Formula; Space group; Case; Theory; Remark; Result
Co2Pt; I41/amd; -; r2SCAN meta-GGA; -; "log moment slope with log volume 0.31; hydrostatic bulk modulus 223 GPa"
Co4Cu (0001); R-3m; 10.1 Å film; DFT (PBEsol); -; magnetic moment 1.32 μB per atom
Ni2RhPt; P4/mmm; -; r2SCAN meta-GGA; -; "plasma frequency 6.73 eV; rms Fermi velocity 4.50 ×10⁵ m/s; resistivity times mean free path 5.86 ×10⁻¹⁶ Ω m²; lowest plasma frequency 5.92 eV; highest plasma frequency 7.10 eV; resistivity times mean free path along best axis 5.15 ×10⁻¹⁶ Ω m²"
ordered Sn0.2Ge0.7Si0.1; Cm; -; MACE-MPA-0 (machine-learned potential); -; formation energy 0.04 eV per atom
ordered AuMg0.5Zn0.5; P4/mmm; -; MACE-MPA-0 (machine-learned potential); -; bulk modulus 93 GPa
BaCaPt4Bi2Sb2; P21/m; 2 + 2 superlattice; DFT (PBEsol); -; density of states within about 0.4 eV of the Fermi level 0.484 states/eV per atom
HfAuGa; P-6m2; -; r2SCAN meta-GGA; -; "mean Bader charge (Hf) 1.70 e; mean Bader charge (Au) -1.52 e; mean Bader charge (Ga) -0.17 e"
La2Ag2In3; C2/m; -; r2SCAN meta-GGA; -; "interband ε2 (0.5 eV) 66; interband ε2 (0.75 eV) 49; interband ε2 (1 eV) 37; interband ε2 (1.25 eV) 31; interband ε2 (1.5 eV) 24; interband ε2 (2 eV) 20"
ZrPtS2Te2; P3m1; -; rVV10; without LO-TO splitting; highest zone-center phonon 286 cm⁻¹
LiErO2; P21/c; hole carriers; HSE06 hybrid DFT; -; "Seebeck coefficient at 900 K (doping 1e+18 per cm³) 840 μV/K; Seebeck coefficient at 900 K (doping 1e+19 per cm³) 642 μV/K; Seebeck coefficient at 900 K (doping 1e+20 per cm³) 444 μV/K; Seebeck coefficient at 900 K (doping 1e+21 per cm³) 245 μV/K"
Ba2BiCoO6; I4/mmm; -; r2SCAN+U; -; formation energy -2.00 eV per atom
Zr3CdC; Pm-3m; on the lattice of Zr3InC; HSE03; -; calculated band gap 0.00 eV